crystal	symmetry	theory	upper bound over lower bound of the lowest forbidden phonon frequency range (DFT-r2SCAN, 1 if there is none)	zero-point energy (r2SCAN) [meV atom⁻¹]	r2SCAN vibrational entropy at 298 K [J/(mol K)]
Sn4WO11	P-1	r2SCAN, harmonic	1.01	73.1	282
Zn2Ge3O8	C2/m	r2SCAN, harmonic	1	75.6	213